Simulation summary

DFT (r2SCAN) gives AlVMoO7 in No. 62 an ε_inf of 3.42, an ionic contribution to the dielectric constant of 5.63, a refractive index (RI) of 1.85, a birefringence Δn of 0.229, an electronic zero-frequency reflectivity R(0) of 0.089 and an α_el of 15.0 Å³ per formula unit. DFT (r2SCAN) predicts that Mg3Cd4SnTe8 in No. 160 has an ε_inf of 7.28.